Simulation summary

| Crystal | Symmetry | Functional | Result |
|---|---|---|---|
| rubidium chromium fluoride Rb2CrF4 | Cmce | r2SCAN+U | unit cell volume (28 atoms) 504.6 Å³; volume per atom 18.02 Å³ |
| Ga5InB2As8 | R3m | MACE-MPA-0 (machine-learned potential) | unit cell volume (hexagonal axes) 1059 Å³; number of formula units Z 3 |
| WSeTe | P-3m1 | r2SCAN+D3(BJ) | volume of the unit cell (6 atoms) 137.6 Å³ |
| Sn2PbSiGe4 | Pm | GFN1-xTB (tight binding) | volume of the unit cell 221.9 Å³; number of formula units Z 1; volume per atom 27.74 Å³ |